With r²SCAN+rVV10, we obtain for KLiHg₂Br₆ (space group R-3, no. 148) an energy separation ΔE to the next valence band of 0.00 eV.
With hybrid DFT (HSE06), we obtain for CsCeMnO3 (space group Cmcm) a magnitude of the largest Mn magnetic moment within atomic spheres of 3.87 μ_B and a magnitude of the largest Ce magnetic moment within atomic spheres of 0.93 μ_B.
Calculations on InGaSeS₂ (space group Cmc2₁, no. 36) with r²SCAN+rVV10 yield a shortest Ga–S distance of 2.23 angstrom, a shortest Ga–Se distance of 2.42 angstrom and a shortest In–S distance of 2.56 angstrom.
With r²SCAN+U+rVV10, we obtain for CoS₂O₆F₂ (space group P-3, no. 147) (at a temperature of 300 K) a median speed of heat-carrying phonons along the lowest-κ direction of 1.3 km s⁻¹ and a median lifetime of the phonons responsible for heat conduction along the hardest heat-flow direction of 9.3 ps.
Calculations on Cu₂Ge₂PBi₃ (space group C2, no. 5) with WC (remark: doubtful: it includes the strain energy of another functional's geometry) yield a formation energy of 0.25 eV/atom.
Calculations on LaAu₁₁Ga (space group C2/m, no. 12) with DFT (r2SCAN) yield a lanthanum electric field gradient (Vzz) of -2.45 ×10²¹ V/m², an EFG asymmetry parameter η at the La site of 0.39, a magnitude of the La quadrupole coupling constant of 12.2 MHz, a highest nuclear quadrupole resonance frequency of lanthanum of 2.58 MHz, a gallium electric field gradient (Vzz) of -9.29 ×10²¹ V/m² and an EFG asymmetry parameter η at the Ga site of 0.06.
Calculations on C8H17NO8 (space group P-1) with r²SCAN+rVV10 yield an n-type DOS effective mass of 11 m₀, a Nc at 300 K of 9.5e+20 cm⁻³, a splitting between the lowest and second-lowest conduction bands of 0.39 eV, a valence-band hole effective mass of 5.8 m₀, a valence-band density-of-states effective mass of 11 m₀ and an effective density of states in the valence band at 300 K of 9.5e+20 cm⁻³.
With r²SCAN+U, we obtain for PdTi₉O₂₀ (space group I-4, no. 82) a ρ of 4.12 g/cm³ and a formation energy with respect to competing phases of 34 meV/atom.
With HSE06+SOC, we obtain for Cu₂WSe₄ (space group P-42m, no. 111) an intrinsic electron or hole concentration at 900 K of 1.1e+16 cm⁻³.
Calculations on RbCdHfF₇ (space group Cmcm, no. 63) with DFT (r2SCAN) yield an average volume per atom of 16.0 Å3/atom.
With DFT (r2SCAN), we obtain for TaIrZn₂ (space group Pmmn, no. 59) a DOS(EF) (with SOC) of 0.30 per eV per atom and a SOC-corrected cohesive energy of 4.56 eV/atom.
Calculations on Zn₃Se₂S (space group P3m1, no. 156) with r²SCAN+rVV10 yield a ρ of 5.00 g/cm³, a formation energy with respect to competing phases of 11 meV/atom and a cohesive energy Ec of 3.12 eV/atom.
With SevenNet-l3i5 (machine-learned potential), we obtain for the (10-10) La₃CrAl₃Ge₂ surface (space group P-62m, no. 189) (12.4 Å thin film) a specific surface energy of 0.76 J/m2.
With DFT (r2SCAN), we obtain for HfRe₂ (space group P6₃/mmc, no. 194) an average interband contribution to Im(ε) in the 800–2500 nm range of 43.
Calculations on Hf6Al2N (space group Fm-3m) with PBEsol+SOC yield an electron-phonon resistivity at 300 K of 210.0 μΩ cm.
Calculations on stannite-type Cu₂ZnGeSe₄ with r²SCAN+SOC (remark: The undoped crystal's own electrons and holes change the coefficient by 10 μV/K or more up to 10¹⁹ per cm³ at 300 K, up to 10²⁰ at 600 K and up to 10²⁰ at 900 K, and the second set's often at heavier doping and lower temperature too. Those values, of which some even have their sign reversed, hang on the gap, and on giving electrons and holes the same relaxation time. r2SCAN usually makes a gap too narrow. HSE06 gives these bands a gap of 0.73 eV) yield an intrinsic Saa(300 K) of -106 μV K⁻¹, an intrinsic Saa(600 K) of -95 μV K⁻¹, an intrinsic Saa(900 K) of -83 μV K⁻¹, a thermoelectric power of the undoped crystal parallel to the c axis at 300 K of -112 μV K⁻¹, a thermoelectric power of the undoped crystal parallel to the c axis at 600 K of -88 μV K⁻¹ and a thermoelectric power of the undoped crystal parallel to the c axis at 900 K of -49 μV K⁻¹.